Calculated properties

Task: estimate the DFT (PBEsol) result for In<sub>3</sub>CuLa<sub>4</sub> in Pmm2.
Answer: unit cell volume 236.3 Å³ and number of atoms in the cell 8

Q: What does r2SCAN meta-GGA give for Sn<sub>2</sub>Pd<sub>2</sub>Ba in P4/nmm?
A: The unit cell volume is 245.5 Å³, the number of formula units Z is 2 and the volume per atom is 24.55 Å³.

Q: What does r2SCAN meta-GGA give for InSi in P-43n?
A: The unit cell volume is 1453 Å³ and the number of formula units Z is 32.

Q: What does HSE06 hybrid DFT give for Ga4Al2N4SbP in Cm?
A: The unit cell volume (24 atoms) is 350.0 Å³.